Calculated properties

## Hf₃SiC in Pm3̄m
LDA results
unit-cell volume: 82.22 Å³
number of formula units Z: 1

## Y2Bi2O7 in P21
r²SCAN results
unit-cell volume: 640.2 Å³
number of atoms in the cell: 44